We ran r²SCAN+U on CaCr4O8 in R-3m and found that its interband ε2 (0.5 eV) is 9.0, its interband ε2 (0.75 eV) is 3.2, its interband ε2 (1 eV) is 1.8, its interband ε2 (1.25 eV) is 1.2, its interband ε2 (1.5 eV) is 1.1 and its interband ε2 (2 eV) is 1.1. We ran DFT-r2SCAN on Al3Ir2Ca in Cmcm and found that its interband ε2 (0.5 eV) is 74, its interband ε2 (0.75 eV) is 64, its interband ε2 (1 eV) is 35, its interband ε2 (1.25 eV) is 21, its interband ε2 (1.5 eV) is 15 and its interband ε2 (2 eV) is 9.6. When Hf3Si in Pm-3m is calculated with DFT-r2SCAN, the interband ε2 (3 eV) is 15 and the interband ε2 (5 eV) is 11. We ran r²SCAN+rVV10 on SrNi4Bi12 in Im-3 and found that its interband ε2 (0.5 eV) is 100, its interband ε2 (0.75 eV) is 55, its interband ε2 (1 eV) is 47, its interband ε2 (1.25 eV) is 48, its interband ε2 (1.5 eV) is 36 and its interband ε2 (2 eV) is 24. We ran DFT-r2SCAN on GaZnTa in Amm2 and found that its interband ε2 (3 eV) is 16 and its interband ε2 (5 eV) is 14. When Hf4As3P in P-3m1 is calculated with DFT-r2SCAN, the interband ε2 (3 eV) is 9.3 and the interband ε2 (5 eV) is 11. We ran DFT-r2SCAN on Ru3Sc3BP2 in P-62m and found that its interband ε2 (3 eV) is 18 and its interband ε2 (5 eV) is 10. We ran DFT-r2SCAN on Sn3AuPd12 in P4/mmm and found that its interband ε2 (0.5 eV) is 97, its interband ε2 (0.75 eV) is 65, its interband ε2 (1 eV) is 41, its interband ε2 (1.25 eV) is 45, its interband ε2 (1.5 eV) is 37 and its interband ε2 (2 eV) is 23.